Simulation summary

HfTeH2 [R3m] by r²SCAN -> volume of the conventional unit cell (hexagonal axes, 12 atoms) 165.9 Å³
Zn2HgMgS4 [R3m] by LDA+U -> volume of the conventional unit cell (hexagonal axes) 495.4 Å³, number of atoms in the cell 24
TiVHf2O8 [C222] by GGA-PBEsol -> volume of the conventional unit cell 297.3 Å³, number of atoms in the cell 24
CoCrGe [P63/mmc] by r²SCAN -> volume of the conventional unit cell (Z = 2) 75.39 Å³, volume per atom 12.57 Å³
SnAlCuSc [Pmmm] by OFR2 -> volume of the conventional unit cell 69.97 Å³, number of atoms in the cell 4
RbCaO7 [Pm] by r²SCAN -> volume of the conventional unit cell 141.4 Å³, number of formula units Z 1
MgBeTe4 [P21/c] by GGA-PBE -> volume of the conventional unit cell (12 atoms) 316.9 Å³, volume per atom 26.41 Å³
CsPS2 [R-3m] by HSE -> volume of the conventional unit cell (hexagonal axes, Z = 3) 283.5 Å³
PdDyRbO3 [Imm2] by GGA-PBEsol -> volume of the conventional unit cell 174.0 Å³, number of atoms in the cell 12
Al3Si2N3O4 [I-4m2] by MACE-MPA-0 (machine-learned potential) -> volume of the conventional unit cell 218.2 Å³, number of atoms in the cell 24, volume per atom 9.094 Å³
PdRuSc2 [Fm-3m] by GGA-PBEsol -> volume of the conventional unit cell (Z = 4) 263.3 Å³
Pd3TeS5 [Cm] by r²SCAN+D3(BJ) -> volume of the conventional unit cell (18 atoms) 341.2 Å³
WTa [P2/m] by EAM (force field) -> volume of the conventional unit cell 100.9 Å³, number of atoms in the cell 6
Zn4HfTi3 [P4/mmm] by r²SCAN -> volume of the conventional unit cell 126.5 Å³, number of formula units Z 1
Ge4SSe2Te [R3m] by PET-MAD-S 1.6 (machine-learned potential) -> volume of the conventional unit cell (hexagonal axes) 579.1 Å³, number of formula units Z 3
PdNiSi2 [Pmn21] by GGA-PBEsol -> volume of the conventional unit cell 106.0 Å³, number of atoms in the cell 8, volume per atom 13.26 Å³
NbIr2Co [Amm2] by r²SCAN -> volume of the conventional unit cell (Z = 4) 224.0 Å³
IrTe2 [P-3m1] by rev-vdW-DF2 -> volume of the conventional unit cell (3 atoms) 73.71 Å³, volume per atom 24.57 Å³
Zn2PdPt [Cmcm] by PET-OMAD-S (machine-learned potential) -> volume of the conventional unit cell (Z = 4) 221.1 Å³
bcc Ta by r²SCAN+rVV10 -> volume of the conventional unit cell 35.76 Å³, number of atoms in the cell 2
BiNbBaNaO6 [F-43m] by r²SCAN -> volume of the conventional unit cell 586.4 Å³, number of atoms in the cell 40
Mo2TiSiC2 [P63/mmc] by GGA-PBEsol -> volume of the conventional unit cell (12 atoms) 138.3 Å³
antifluorite Rb2S [Fm-3m] by rSCAN -> volume of the conventional unit cell (Z = 4) 468.0 Å³
In [Im-3m] by WC -> volume of the conventional unit cell (2 atoms) 51.85 Å³
AlCo2SrO6 [C2/m] by r²SCAN -> volume of the conventional unit cell (20 atoms) 238.0 Å³
GaIn3AsSb3 [R3m] by PET-OMat-S (machine-learned potential) -> volume of the conventional unit cell (hexagonal axes) 796.6 Å³, number of formula units Z 3
Al3PtCa [I4mm] by PET-OMAD-S (machine-learned potential) -> volume of the conventional unit cell 193.2 Å³, number of formula units Z 2
KTcO5P [Fdd2] by r²SCAN -> volume of the conventional unit cell (128 atoms) 1947 Å³
BSb [P4/nmm] by DFT-LDA -> volume of the conventional unit cell 69.73 Å³, number of atoms in the cell 4, volume per atom 17.43 Å³
Pt3Ta2S8 [Pbam] by r²SCAN -> volume of the conventional unit cell (26 atoms) 537.9 Å³, volume per atom 20.69 Å³
cubic GeSe by GGA-PBE -> volume of the conventional unit cell 183.1 Å³, number of atoms in the cell 8
Ge3Si2C [I-4m2] by GFN1-xTB (tight binding) -> volume of the conventional unit cell 236.3 Å³, number of atoms in the cell 12, volume per atom 19.69 Å³